| formula | symmetry | functional | remark | result |
|---|---|---|---|---|
| Sn3SiSe8 | Immm | MACE-MPA-0 (machine-learned potential) | - | unit-cell volume 641.5 Å³; number of formula units Z 2 |
| monoclinic HfZrS4 | C2/m, No. 12 | rev-vdW-DF2 | - | volume of the conventional unit cell 266.0 Å³; number of formula units Z 2 |
| cubic Cs2PbW3O12 | P213, No. 198 | r²SCAN | - | conventional cell volume (72 atoms) 1153 Å³ |
| IrRhCdAl | F-43m | PET-OMat-S (machine-learned potential) | - | unit cell volume 245.5 Å³; number of atoms in the cell 16 |
| orthorhombic GeS2 | Ibam, No. 72 | r²SCAN | doubtful: it relaxed to a cell whose proportions differ from the given one's by over 8% | unit cell volume (12 atoms) 339.5 Å³ |
| CaF2 | Fm-3m | PET-MAD-S 1.6 (machine-learned potential) | - | unit cell volume 162.0 Å³; number of atoms in the cell 12 |
| HfTiTe4 | P2/m | rVV10 | - | unit cell volume (6 atoms) 178.1 Å³ |
| rhombohedral Rb2SrCr2O8 | R-3m, No. 166 | r²SCAN | - | cell volume V (hexagonal axes, Z = 3) 621.7 Å³ |